DFT results

formula  space group  case  functional  remark  result
boron nitride  #216  boron vacancy paired with a substitutional beryllium impurity at the boron site  PBE0  Be_B–v_B(-4) may not be converged; Be_B–v_B can rearrange into a lower defect; v_B(-3) may not be converged  binding energy (isolated defects minus complex) for (Be_B–V_B)′′′′ formed from Be_B′ + V_B′′′ -2.32 eV
olivine CoMgSiO₄  -  -  r²SCAN+U  -  ratio of bulk modulus to shear modulus 2.00; speed of sound (longitudinal) 7.69 km s⁻¹; shear-wave speed cs 4.21 km s⁻¹; average speed of sound 4.69 km s⁻¹; Debye temperature (ΘD) 639 K; minimal lattice thermal conductivity (k_min) 1.9 W/m·K
Ge₂ON₂  #36  oxygen vacancy  HSE06 hybrid DFT  -  E(2+/0) - E_VBM 1.18 eV; E_CBM - E(2+/0) 3.25 eV
Na₂MnCO₇P  #11  -  r²SCAN+U  -  hole mass along the b-axis 1.6 mₑ; hole effective mass along [100] 11 mₑ
Zn₃HgS₄  #31  n-type conduction  r²SCAN + spin-orbit coupling  -  peak τ-scaled power factor σS²/τ at 300 K 1.7 ×10¹⁰ W/(m K² s); peak τ-scaled power factor σS²/τ at 600 K 4.5 ×10¹⁰ W/(m K² s); peak τ-scaled power factor σS²/τ at 900 K 8.0 ×10¹⁰ W/(m K² s)
Al₂Sr₃As₄  #15  -  HSE06 + spin-orbit coupling  -  intrinsic σ/τ at 900 K 0.00011 ×10¹⁸ per Ω m s
Zr₅Ge₂Sb  #140  -  r2SCAN meta-GGA  -  N_4d(EF) of Zr in states/(eV·Zr atom) 1.11; N_4s(EF) of Ge in states/(eV·Ge atom) 0.015; N_4p(EF) of Ge in states/(eV·Ge atom) 0.17; N_5s(EF) of Sb in states/(eV·Sb atom) 0.016; N_5p(EF) of Sb in states/(eV·Sb atom) 0.080
La₃Ba₂S₆  #12  -  r²SCAN+rVV10  -  density of electronic states at εF 0.31 per eV per atom
InPdNiHf  #216  -  r2SCAN meta-GGA  -  mean Bader charge on hafnium atoms 1.65 e; mean Bader charge on nickel atoms -0.73 e; mean Bader charge on palladium atoms -1.12 e; mean Bader charge on indium atoms 0.19 e
tungstenite (tungsten disulphide)  #194  substitutional hafnium impurity at the tungsten site  r²SCAN+rVV10 with HSE06 band edges  -  E(0/-) - E_VBM 0.34 eV; E_CBM - E(0/-) 1.24 eV; E(-/2-) - E_VBM 0.82 eV; E_CBM - E(-/2-) 0.76 eV
Heusler SnNi₂U  -  -  r2SCAN meta-GGA  -  volume-normalized absorption cross section of a small nanosphere in water (400–700 nm) 16 μm²/μm³; volume-normalized absorption cross section of a small nanosphere in water (700–1350 nm) 5.6 μm²/μm³
Cs2LiY(BH4)6  Fm-3  -  r2SCAN meta-GGA  -  highest NQR transition frequency for B 0.389 MHz